DFT results

| Formula | Symmetry | Functional | Volume of the conventional unit cell [Å³] | Number of atoms in the cell |
|---|---|---|---|---|
| Ba3SrRu2O9 | C2/c, #15 | r²SCAN+rVV10 | 919.2 | 60 |